Calculated properties

Q: What does MS1 give for beta1-Cu3Al?
A: The volume per atom is 12.0 Å3/atom.

Task: estimate the MS2 result for cubic Hf4BC3 (Pm-3m) (+2.4% uniaxial strain along [111]).
Answer: volume per atom 12.8 Å3/atom